Calculated properties

Calculations on hexagonal Sc₂Fe₃Si (P6₃/mmc) with DFT (r2SCAN) yield a formation energy of -0.4 eV per atom.
Calculations on Fe8RuSe15 (R3) with DFT (r2SCAN) yield a modulus of rigidity of 97 GPa and a Young's modulus of 231 GPa.
Calculations on SrPdZn6 (P4/mmm) with DFT (r2SCAN) yield a DOS at EF of 0.46 per eV per atom.
With DFT (LDA), we obtain for monoclinic NbPt₅ (P2/m) an average DOS within approximately ±0.4 eV of the Fermi level of 0.793 states/eV per atom.
Calculations on AgNbO3/PbSn0.5Ti0.5O3 on PbHf0.75Ge0.25O3(001) with a dielectric-dependent hybrid + spin-orbit coupling (remark: this method failed a lab check: barrier for electrons) yield a conduction band lineup (PbSn₀.₅Ti₀.₅O₃ measured from AgNbO₃) of 0.829 eV.
With r2SCAN+rVV10, we obtain for Cs2YbBr2F2 (I4/mmm) a modulus of rigidity of 12.9 GPa, a Young's modulus of 33.5 GPa, a transverse contraction ratio of 0.30, a ρ of 5.35 g/cm3, a K of 26.2 GPa and a universal anisotropy index A^U of 3.8.
Calculations on the Rh₂Sn/3C-SiC(100) interface with DFT (r2SCAN) yield an interfacial energy of 0.90 J m⁻².
With r2SCAN+rVV10, we obtain for P21/m Ta2Se3(10-1) on Fm-3m MgS(100) a shortest film–substrate distance of 3.11 Å and an interface dipole potential of 0.0113 eV.
Calculations on rhombohedral BaMgCu₂ (R3m) with hybrid DFT (HSE06) yield a B0 of 32 GPa.
Calculations on cubic Ba₂AuP (Fm-3m) with r2SCAN and r2SCAN+rVV10 yield an εs of 32.
Calculations on tetragonal Ag₂CdSiSe₄ (I-42m) with r2SCAN + spin-orbit coupling (remark: The undoped crystal's own electrons and holes change the coefficient by 10 μV/K or more up to 10¹⁹ per cm³ at 900 K, and the second set's often at heavier doping and lower temperature too. Those values hang on the gap, and on giving electrons and holes the same relaxation time. r2SCAN usually makes a gap too narrow. HSE06 gives these bands a gap of 1.40 eV) yield a S_undoped(600 K) of -492 uV/K and a S_undoped(900 K) of -334 uV/K.
Calculations on DyNi4In (F-43m) with DFT (r2SCAN) yield a ρ of 10.04 g/cm3, an energy relative to competing phases of -28 meV/atom and a DOS(EF) of 0.70 per eV per atom.
With r2SCAN, against HSE06's band edges, we obtain for a Si interstitial defect in B-type Dy₂O₃ (remark: 4f levels left out) a donor CTL below the CB minimum of 1.38 eV and an energy separation between the deepest defect level and the nearest band edge of 1.76 eV.
Calculations on a Ba substitutional on Au in cubic Y₃Au₃Sb₄ (I-43d) with r2SCAN with HSE06 band edges (remark: further charges may be stable) yield a donor level (0/+) above Ev of 0.96 eV and a donor level (0/+) below Ec of 0.01 eV.
With r2SCAN + spin-orbit coupling, we obtain for holes in monoclinic GeP₇ (P2₁/c) (remark: The undoped crystal's own electrons and holes change the coefficient by 10 μV/K or more up to 10¹⁹ per cm³ at 900 K, and the second set's often at heavier doping and lower temperature too. Those values hang on the gap, and on giving electrons and holes the same relaxation time. r2SCAN usually makes a gap too narrow. HSE06 gives these bands a gap of 1.12 eV) a thermoelectric power (TEP) at 300 K with doping of 1e+18 per cubic centimetre of 452 uV/K, a thermoelectric power (TEP) at 300 K with doping of 1e+19 per cubic centimetre of 257 uV/K, a thermoelectric power (TEP) at 300 K with doping of 1e+20 per cubic centimetre of 94 uV/K and a thermoelectric power (TEP) at 300 K with doping of 1e+21 per cubic centimetre of 22 uV/K.
With DFT (r2SCAN), we obtain for tetragonal Rb₂KTeH (P4/mmm) an effective mass of electrons of 0.45 m0.
Calculations on orthorhombic KGaO₂ (Pna2₁) with HISS yield an effective mass of electrons of 0.41 m0.
With DFT (r2SCAN), we obtain for orthorhombic Al₂GeO₅ (Cmcm) an RMS atomic displacement (O, a axis, 298 K) of 0.077 Å, a root mean square displacement (RMSD) of O along the crystallographic b axis at 298 K of 0.066 Å and a r.m.s. amplitude of thermal vibration of O along the c-axis at T = 298 K of 0.073 Å.
With DFT (r2SCAN), we obtain for ScTaC (Pmmn) a single-crystal elastic constant C44 of 96.7 GPa, a single-crystal elastic constant C55 of 37.3 GPa and a single-crystal elastic constant C66 of 128 GPa.
Calculations on tetragonal MoO(PO₄) (P4/n) with r2SCAN+U+rVV10 yield a μ0M of 0.15 T.
With DFT (r2SCAN), we obtain for orthorhombic K₄Au₂PBi (Amm2) (uniaxially strained by +2% along [100]) (remark: doubtful) a mh* (harmonic average over directions) of 1.283 m0.
With DFT (r2SCAN), we obtain for the (01-15) surface of Ta6C3N (R3) a surface formation energy of 3.1 J m⁻².
Calculations on a Fe substitutional on Ir in L12 VIr₃ (with 4.17% iron) with PBEsol+DMFT yield a highest long-lived on-site d-electron moment in the paramagnetic (PM) phase of 0.638 μB and a maximum short-time (τ = 0) d-shell moment of 1.935 μB.
Calculations on tetragonal ordered BeSn₀.₅Si₀.₅As₂ (I-4) with r2SCAN shifted to the HSE06 gap yield a calculated E_onset − Eg of 0.68 eV, an energy at which direct absorption first reaches 10 per micrometre of 2.74 eV, a direct absorption coefficient at 589 nm of 1.3 per μm and an ideal solar cell efficiency for a 0.5 μm thick absorber with direct absorption only of 15.3 %.
Calculations on L12-ordered Cu₃Ag with DFT (PBEsol) yield a B0 of 151 GPa.
Experiment gives C (diamond, Fd-3m) a band gap of 5.48 eV (CVD). Calculations on BC8 C with HSE06@PBE yield a calculated energy band gap of 3.6 eV.
With r2SCAN+rVV10, we obtain for monoclinic C₄H₄BrKN₂O₃ (P2₁/c) a single-crystal elastic constant C44 of 5.1 GPa, a single-crystal elastic constant C55 of 9.3 GPa, a single-crystal elastic constant C66 of 7.4 GPa, a single-crystal elastic constant C15 of 8.1 GPa, a single-crystal elastic constant C25 of 1.8 GPa and a single-crystal elastic constant C35 of 1.3 GPa.
With r2SCAN+U, we obtain for rhombohedral MnAl₂TiO₆ (R3) an effective mass of electrons of 9.70 m0.
Calculations on Y2Mg3Ag2 (C2/m) with DFT (r2SCAN) yield an ωp of 4.45 eV, a vF,rms of 5.06 ×10⁵ m/s, a λ × ρ0 of 13.7 ×10⁻¹⁶ Ω m², a smallest principal plasma frequency of 3.95 eV, a maximum plasma frequency of 5.00 eV and a ρ × λ (best axis) of 11.3 ×10⁻¹⁶ Ω m².
Calculations on CsRbK4Te2H2 (I4/mmm) (-4.5% uniaxial strain along [110], other dimensions held) with DFT (LDA) yield a strain energy of 8.324 meV/atom and a σ_uniaxial (tensile > 0) of -2.029 GPa.
Calculations on tetragonal Ac₂MnO₂Se₂ (P-4m2) with DFT (r2SCAN) yield an effective mass of electrons of 0.77 m0.
Calculations on orthorhombic ScC (Pnma) with DFT (r2SCAN) yield a cell volume per atom of 12 A^3/atom.